DFT results

Al2Te3 (Cc) was studied in r2SCAN+rVV10, where its E_form equals -0.52 eV per atom. Measurements on Al2Te3 (phase not stated) find a formation enthalpy of -319 kJ/mol.

SnSO4 (Pnma) was studied in DFT-HSE06, where its E_form equals -1.39 eV per atom. In the lab, SnSO4 (Pnma) shows a formation enthalpy of -887 kJ/mol.

ZnS2O6F2 (I-4) was studied in DFT-r2SCAN, where its E_form equals -1.59 eV per atom.

NbS3 (P21/m) was studied in optB86b-vdW, where its E_form equals -0.88 eV per atom.

ScB6S4 (R-3) was studied in DFT-r2SCAN, where its E_form equals -0.65 eV per atom.

SrYbSi2P4 (C2) was studied in r2SCAN+rVV10, where its E_form equals -0.80 eV per atom.

KLa2CuSe6 (C2/c) was studied in DFT-r2SCAN, where its E_form equals -1.49 eV per atom.

Within DFT-r2SCAN, Ag3OI (Pm-3m) (remark: doubtful: it includes the strain energy of another functional's geometry) is found to have an E_form of -0.15 eV per atom.

U3SiN (Pm-3m) was studied in DFT-r2SCAN, where its E_form equals -0.55 eV per atom.

Within DFT-r2SCAN, Li3Mn2GeAs (P4mm) is found to have an E_form of -0.50 eV per atom.

Within DFT-PBE, Lu2O3 (Pbcn) is found to have an E_form of -3.45 eV per atom. Measurements on Lu2O3 (Ia-3) find a formation enthalpy of -449 kcal/mol.

Within DFT-PBE, Zr2HfN3 (P-3m1) is found to have an E_form of -1.77 eV per atom.